Computed values

With r2SCAN shifted to the HSE06 gap, we obtain for AgCu2RuF8 [P-1, #2] a calculated absorption edge offset above E_g of 0.00 eV, a lowest photon energy with direct absorption coefficient α_dir ≥ 10 μm⁻¹ of 2.07 eV and a limiting efficiency of a 0.5-micrometre-thick solar cell based on the direct absorption spectrum of 21.5 %.
With r2SCAN+rVV10 shifted to the HSE06 gap, we obtain for TlGdS2 [P6_3/mmc, #194] a calculated absorption edge offset above E_g of 1.02 eV, a lowest photon energy with direct absorption coefficient α_dir ≥ 10 μm⁻¹ of 3.52 eV, a linear absorption coefficient (direct transitions, 589 nm) of 0.00 per μm and a limiting efficiency of a 0.5-micrometre-thick solar cell based on the direct absorption spectrum of 2.5 %.
With r2SCAN+U shifted to the HSE06 gap, we obtain for Mg3Co2O7 [Cmc21] a calculated absorption edge offset above E_g of 0.20 eV, a lowest photon energy with direct absorption coefficient α_dir ≥ 10 μm⁻¹ of 2.14 eV, a linear absorption coefficient (direct transitions, 589 nm) of 8.2 per μm and a limiting efficiency of a 0.5-micrometre-thick solar cell based on the direct absorption spectrum of 23.5 %.
With r2SCAN+rVV10 shifted to the HSE06 gap, we obtain for Sr2GaSbSe5 [Cmc2_1, #36] a calculated absorption edge offset above E_g of 0.65 eV, a lowest photon energy with direct absorption coefficient α_dir ≥ 10 μm⁻¹ of 2.68 eV, a linear absorption coefficient (direct transitions, 589 nm) of 1.6 per μm and a limiting efficiency of a 0.5-micrometre-thick solar cell based on the direct absorption spectrum of 14.9 %.
Calculations on MgRhPuO6 [P-31c] with r2SCAN shifted to the HSE06 gap yield a calculated absorption edge offset above E_g of 0.14 eV, a lowest photon energy with direct absorption coefficient α_dir ≥ 10 μm⁻¹ of 2.07 eV, a linear absorption coefficient (direct transitions, 589 nm) of 13 per μm and a limiting efficiency of a 0.5-micrometre-thick solar cell based on the direct absorption spectrum of 21.8 %.
With r2SCAN+rVV10 shifted to the HSE06 gap, we obtain for Ca2CdAsP [Cmc2_1, #36] a calculated absorption edge offset above E_g of 0.19 eV, a lowest photon energy with direct absorption coefficient α_dir ≥ 10 μm⁻¹ of 2.43 eV, a linear absorption coefficient (direct transitions, 589 nm) of 1.6 per μm and a limiting efficiency of a 0.5-micrometre-thick solar cell based on the direct absorption spectrum of 20.1 %.
Calculations on GaMoO3 [C2/c, #15] with r2SCAN+U shifted to the HSE06 gap yield a calculated absorption edge offset above E_g of 0.78 eV, a lowest photon energy with direct absorption coefficient α_dir ≥ 10 μm⁻¹ of 4.44 eV, a linear absorption coefficient (direct transitions, 589 nm) of 0.00 per μm and a limiting efficiency of a 0.5-micrometre-thick solar cell based on the direct absorption spectrum of 4.6 %.
With r2SCAN shifted to the HSE06 gap, we obtain for CsRuTeO6 [Imma, #74] a calculated absorption edge offset above E_g of 0.16 eV, a lowest photon energy with direct absorption coefficient α_dir ≥ 10 μm⁻¹ of 2.45 eV, a linear absorption coefficient (direct transitions, 589 nm) of 0.00 per μm and a limiting efficiency of a 0.5-micrometre-thick solar cell based on the direct absorption spectrum of 16.2 %.
With r2SCAN shifted to the HSE06 gap, we obtain for Rb2Ni2CoS4 [Fmmm, #69] a calculated absorption edge offset above E_g of 0.24 eV, a lowest photon energy with direct absorption coefficient α_dir ≥ 10 μm⁻¹ of 2.89 eV, a linear absorption coefficient (direct transitions, 589 nm) of 0.00 per μm and a limiting efficiency of a 0.5-micrometre-thick solar cell based on the direct absorption spectrum of 11.5 %.
With r2SCAN shifted to the HSE06 gap, we obtain for LiCuV4O12 [C2, #5] a calculated absorption edge offset above E_g of 0.18 eV, a lowest photon energy with direct absorption coefficient α_dir ≥ 10 μm⁻¹ of 2.41 eV, a linear absorption coefficient (direct transitions, 589 nm) of 0.00 per μm and a limiting efficiency of a 0.5-micrometre-thick solar cell based on the direct absorption spectrum of 15.6 %.
With r2SCAN shifted to the HSE06 gap, we obtain for BaSrZnN2 [I4mm, #107] a calculated absorption edge offset above E_g of 0.16 eV, a lowest photon energy with direct absorption coefficient α_dir ≥ 10 μm⁻¹ of 2.49 eV and a limiting efficiency of a 0.5-micrometre-thick solar cell based on the direct absorption spectrum of 25.7 %.
Calculations on paraguanajuatite (bismuth selenide) with r2SCAN+rVV10 shifted to the HSE06 gap yield a calculated absorption edge offset above E_g of 0.43 eV, a lowest photon energy with direct absorption coefficient α_dir ≥ 10 μm⁻¹ of 1.94 eV, a linear absorption coefficient (direct transitions, 589 nm) of 23 per μm and a limiting efficiency of a 0.5-micrometre-thick solar cell based on the direct absorption spectrum of 20.2 %.
Calculations on YFeIrO6 [P-31c, #163] with r2SCAN+U shifted to the HSE06 gap yield a calculated absorption edge offset above E_g of 0.33 eV, a lowest photon energy with direct absorption coefficient α_dir ≥ 10 μm⁻¹ of 1.87 eV, a linear absorption coefficient (direct transitions, 589 nm) of 37 per μm and a limiting efficiency of a 0.5-micrometre-thick solar cell based on the direct absorption spectrum of 22.4 %.
With r2SCAN shifted to the HSE06 gap, we obtain for open-framework silicon (Si24) [Cmcm, #63] a calculated absorption edge offset above E_g of 0.86 eV, a lowest photon energy with direct absorption coefficient α_dir ≥ 10 μm⁻¹ of 2.83 eV, a linear absorption coefficient (direct transitions, 589 nm) of 2.6 per μm and a limiting efficiency of a 0.5-micrometre-thick solar cell based on the direct absorption spectrum of 12.7 %.
With r2SCAN+U+rVV10 shifted to the HSE06 gap, we obtain for CsPbVBr6 [C2, #5] a calculated absorption edge offset above E_g of 0.02 eV, a lowest photon energy with direct absorption coefficient α_dir ≥ 10 μm⁻¹ of 3.89 eV, a linear absorption coefficient (direct transitions, 589 nm) of 0.00 per μm and a limiting efficiency of a 0.5-micrometre-thick solar cell based on the direct absorption spectrum of 15.3 %.
With r2SCAN+rVV10 shifted to the HSE06 gap, we obtain for C16H14Ag4I5N [Pc, #7] a calculated absorption edge offset above E_g of 0.29 eV, a lowest photon energy with direct absorption coefficient α_dir ≥ 10 μm⁻¹ of 3.89 eV, a linear absorption coefficient (direct transitions, 589 nm) of 0.28 per μm and a limiting efficiency of a 0.5-micrometre-thick solar cell based on the direct absorption spectrum of 13.9 %.
Calculations on SmTbGeCl2 [P3m1, #156] with r2SCAN+rVV10 shifted to the HSE06 gap (remark: 4f levels left out) yield a calculated absorption edge offset above E_g of 0.46 eV, a lowest photon energy with direct absorption coefficient α_dir ≥ 10 μm⁻¹ of 0.91 eV, a linear absorption coefficient (direct transitions, 589 nm) of 35 per μm and a limiting efficiency of a 0.5-micrometre-thick solar cell based on the direct absorption spectrum of 6.2 %.
Calculations on silicon phosphide [R-3m, #166] with r2SCAN+rVV10 shifted to the HSE06 gap yield a calculated absorption edge offset above E_g of 1.62 eV, a lowest photon energy with direct absorption coefficient α_dir ≥ 10 μm⁻¹ of 2.91 eV, a linear absorption coefficient (direct transitions, 589 nm) of 0.00 per μm and a limiting efficiency of a 0.5-micrometre-thick solar cell based on the direct absorption spectrum of 2.6 %.
Calculations on BiInSn2S5 [Cmc2_1, #36] with r2SCAN+rVV10 shifted to the HSE06 gap yield a calculated absorption edge offset above E_g of 0.07 eV, a lowest photon energy with direct absorption coefficient α_dir ≥ 10 μm⁻¹ of 2.28 eV, a linear absorption coefficient (direct transitions, 589 nm) of 5.7 per μm and a limiting efficiency of a 0.5-micrometre-thick solar cell based on the direct absorption spectrum of 25.7 %.
With r2SCAN+rVV10 shifted to the HSE06 gap, we obtain for Sr3AsN [C2/m, #12] a calculated absorption edge offset above E_g of 0.33 eV, a lowest photon energy with direct absorption coefficient α_dir ≥ 10 μm⁻¹ of 2.26 eV, a linear absorption coefficient (direct transitions, 589 nm) of 6.7 per μm and a limiting efficiency of a 0.5-micrometre-thick solar cell based on the direct absorption spectrum of 24.2 %.
With r2SCAN+rVV10 shifted to the HSE06 gap, we obtain for NaLa2USe6 [R3, #146] a calculated absorption edge offset above E_g of 0.30 eV, a lowest photon energy with direct absorption coefficient α_dir ≥ 10 μm⁻¹ of 2.78 eV, a linear absorption coefficient (direct transitions, 589 nm) of 0.00 per μm and a limiting efficiency of a 0.5-micrometre-thick solar cell based on the direct absorption spectrum of 10.0 %.
With r2SCAN shifted to the HSE06 gap, we obtain for Ba2CaCu2CdO6 [P4/mmm] a calculated absorption edge offset above E_g of 0.55 eV, a lowest photon energy with direct absorption coefficient α_dir ≥ 10 μm⁻¹ of 2.30 eV, a linear absorption coefficient (direct transitions, 589 nm) of 1.8 per μm and a limiting efficiency of a 0.5-micrometre-thick solar cell based on the direct absorption spectrum of 15.4 %.
Calculations on Bi3CuS5 [C2/m, #12] with r2SCAN shifted to the HSE06 gap yield a calculated absorption edge offset above E_g of 0.10 eV, a lowest photon energy with direct absorption coefficient α_dir ≥ 10 μm⁻¹ of 1.93 eV, a linear absorption coefficient (direct transitions, 589 nm) of 14 per μm and a limiting efficiency of a 0.5-micrometre-thick solar cell based on the direct absorption spectrum of 20.6 %.
Calculations on ZnIn2SnP4 [I-42m, #121] with r2SCAN shifted to the HSE06 gap yield a calculated absorption edge offset above E_g of 0.05 eV, a lowest photon energy with direct absorption coefficient α_dir ≥ 10 μm⁻¹ of 2.52 eV, a linear absorption coefficient (direct transitions, 589 nm) of 5.0 per μm and a limiting efficiency of a 0.5-micrometre-thick solar cell based on the direct absorption spectrum of 29.9 %.